| Compound | Space group | Case | Functional | Remark | Result | experiment |
|---|---|---|---|---|---|---|
| Hf₂Ru₃Si₄ (hafnium ruthenium silicide) | C2/c | - | r2SCAN | - | mean atoms-in-molecules (AIM) basin volume for Hf 13.3 Å³; mean atoms-in-molecules (AIM) basin volume for Ru 17.6 Å³; mean atoms-in-molecules (AIM) basin volume for Si 13.0 Å³ | - |
| LiFe₂Si (lithium iron silicide) | Fm-3m | - | mBEEF | - | mean density of states in a window of roughly ±0.2 eV centred on EF 1.181 states/eV per atom; average vF 2.491 10⁵ m/s; spin polarization near the Fermi level -84.33 %; largest local spin magnetic moment μ_spin 1.370 μB | - |
| Nb₃CrC₄ (niobium chromium carbide) | Pm-3m | - | PBEsol | - | density 7.460 g/cc; mean NN distance 2.192 Å; average bond length from Nb to its 6 closest atoms 2.192 Å; average bond length from Cr to its 6 closest atoms 2.192 Å | - |
| La₅GaTe₄ (lanthanum gallium telluride) | I4/m | wavelength: 633, thickness: 10 | PBEsol | - | color coordinate b* -1; metric chroma (C*) 13; fraction of incident solar radiation absorbed by a flat surface 59 %; T_vis (daylight, 10 nm thick film) 58 %; width of the energy window where the principal components of Re ε differ in sign 0.00 eV; 633 nm reflectivity contrast between light polarizations 3 points | - |
| Sr₂Hf₇O₁₆ (strontium hafnium oxide) | R-3 | - | r²SCAN+rVV10 | - | cell volume per atom 12.4 Å3/atom | - |
| CuBeGaSe₃ (copper beryllium gallium selenide) | Cm | electron transport | HSE06+SOC | - | peak τ-scaled power factor σS²/τ at 300 K 5.4 ×10¹⁰ W/(m K² s); peak τ-scaled power factor σS²/τ at 600 K 18 ×10¹⁰ W/(m K² s); peak τ-scaled power factor σS²/τ at 900 K 36 ×10¹⁰ W/(m K² s) | - |
| ScHfTaO₆ (scandium hafnium tantalum oxide) | P4₂nm | - | PBEsol | - | calculated minimum direct energy gap 3.523 eV | - |
| Ba₂Pb₂As₂O | R-3m | - | vdW-DF3-opt2 | - | exfoliation energy per unit area 24.1 meV/Å^2; isolated-layer ionization energy IE (work function if metallic) 4.50 eV; isolated-layer net areal moment density m/A 0 μB per nm²; calculated difference between the minimum direct gap and the fundamental band gap of the freestanding monolayer 0.00 eV; calculated bandgap difference ΔEg (isolated layer minus bulk crystal) 0.74 eV | - |
| NaTl4Np3O12 | Im-3m | - | HSE06 | - | calculated energy band gap 0.00 eV | - |
| LiS₈ (lithium sulfide) | P-1 | pressure: 3 GPa | r²SCAN+D3(BJ) | - | lowest q = 0 optical phonon frequency ν_opt (minus sign if imaginary) 44.61 1/cm | - |
| MnRuNiGa intermetallic | F-43m | neutral manganese antisite on the gallium site (Mn_Ga), calculated in a cell of 32 atoms | r2SCAN | - | mean radial displacement of the defect's first coordination shell (positive outward) 0.000 Å; largest displacement of a host atom 0.010 Å | - |
| Sr2MgPd4Si3 | P-4m2 | - | r2SCAN | - | DOS(EF) 0.52 per eV per atom | - |
| KBa₃IrO₆ (potassium barium iridium oxide) | R-3c | 193Ir Mössbauer resonance | r2SCAN | - | Ir Mössbauer isomer shift with respect to iridium metal -0.14 mm/s | - |
| Y₂MgNiO₆ (yttrium magnesium nickel oxide) | P2₁/c | - | r²SCAN+SOC | - | spin-splitting energy ΔE (VB) 0.00 meV; spin-splitting coefficient αVB 0.00 eV Å; SOC-induced conduction-band spin splitting 0.00 meV; conduction-band spin-splitting constant α 0.00 eV Å | - |
| mixed-valence perovskite CsAuBr₃ | - | -1.6% biaxial strain parallel to (001) | r2SCAN | - | harmonic mean of the directional hole effective masses 0.157 m_e; ΔE vs. the undeformed cell 2.764 meV/atom; mean biaxial stress (tension positive) -0.773 GPa | - |
| Hf₆CN | P-31c | - | r2SCAN | - | mean Bader effective charge QB of Hf 0.74 e; mean Bader effective charge QB of C -2.40 e; mean Bader effective charge QB of N -2.04 e | - |
| Mn₂Fe₃Ni₃ intermetallic | R-3m | - | r2SCAN | - | density 7.84 g/cc; decomposition energy ΔEd (compound minus competing phases) 57 meV/atom; E_coh per atom 4.42 eV/atom; total DOS at the Fermi energy 0.77 per eV per atom | - |
| Mg2IrPt | Fm-3m | - | r2SCAN | - | electron occupation of the 5d subshell per iridium atom 8.6; Ir 5d-band center vs. EF (occupied states) -2.00 eV; electron occupation of the 5d subshell per platinum atom 9.3; Pt 5d-band center vs. EF (occupied states) -3.24 eV | - |
| RbAlTe₂ (rubidium aluminum telluride) | I4/mcm | - | r²SCAN+rVV10 | - | G 15 GPa; tensile modulus 36 GPa | - |
| RbSr₄(BO₃)₃ | Ama2 | - | r2SCAN | - | highest phonon frequency ω_max 1339 1/cm; maximum longitudinal phonon frequency at the Gamma point 1339 1/cm; DOS-weighted average phonon frequency ωav 433 1/cm; Debye temperature θD from the average phonon frequency 831 K; largest gap in the vibrational density of states (VDOS) 225 1/cm; zero-point vibrational energy (ZPVE) 80.6 meV/atom | - |
| AgAlSe₂ (101)/AgGaSe₂ (101) | - | - | r²SCAN+rVV10 | - | reversible work per unit area to separate the interface into two free surfaces 1.07 J/m^2; minimum atom–atom separation across the interface 2.39 Å; potential energy step across the interfacial dipole layer 0.27 eV | - |
| FeTiO₃F | Cc | - | r²SCAN+U | - | maximum on-site magnetic moment 3.94 μB; saturation magnetization 0.00 T; energy of the lowest non-ferromagnetic order relative to the ferromagnetic state -117 meV per magnetic atom | - |
| Mn₂Ni₃Rh₃ intermetallic | Pmmm | - | r2SCAN | - | cell volume per atom 12.6 Å3/atom | - |
| Pd₇GaAs₂ (palladium gallium arsenide) | I4/mmm | - | r2SCAN | - | small-sphere absorption in water over the 400–700 nm range 18 μm²/μm³; small-sphere absorption in water over the 700–1350 nm range 4.0 μm²/μm³ | - |
| Ce₂TaIr₄Si₃ (cerium tantalum iridium silicide) | P-4m2 | - | r2SCAN | - | mean atoms-in-molecules (AIM) basin volume for Ce 18.7 Å³; mean atoms-in-molecules (AIM) basin volume for Ta 14.1 Å³; mean atoms-in-molecules (AIM) basin volume for Ir 22.5 Å³; mean atoms-in-molecules (AIM) basin volume for Si 11.9 Å³ | - |
| Ca3MoO6 | R-3 | (11-20) surface | r2SCAN | may be polar | γ_surf 1.81 J/m^2 | - |
| CdSiP₂ chalcopyrite | - | - | BEEF-vdW | - | a-axis lattice constant 5.756 Å; cell parameter along the c axis 10.521 Å | a = 5.678, c = 10.431 Å (chalcopyrite, 298 K) |
| SrCaPd2Sn4 | Amm2 | - | r2SCAN | - | Vzz at the Sr nucleus -3.27 ×10²¹ V/m²; EFG asymmetry (Sr) 0.90; magnitude of e²qQ/h at the Sr site 24.1 MHz; highest ν_NQR(Sr) 3.74 MHz; Vzz at the Ca nucleus -1.29 ×10²¹ V/m²; EFG asymmetry (Ca) 0.66 | - |
| tvalchrelidzeite (Hg₃SbAsS₃) | - | - | r²SCAN+SOC | - | spin-splitting energy ΔE (VB) 0.00 meV; spin-splitting coefficient αVB 0.00 eV Å; SOC-induced conduction-band spin splitting 0.00 meV; conduction-band spin-splitting constant α 0.00 eV Å | - |
| MgGeAs2 | Pna21 | - | PBEsol | - | me* 0.08 m_e | - |
| K₂NaMoO₄ (potassium sodium molybdenum oxide) | I-4 | - | r²SCAN+U shifted to the HSE06 gap | - | calculated E_onset − Eg 0.15 eV; threshold energy for direct absorption of 10 per micrometer 5.18 eV; optical absorption coefficient for vertical transitions at a wavelength of 589 nm 0.00 per μm; ideal solar cell efficiency for a 0.5 μm thick absorber with direct absorption only 9.2 % | - |
| Li3Np2TiS6 | C2/m | - | r2SCAN | - | me* 0.61 m_e | - |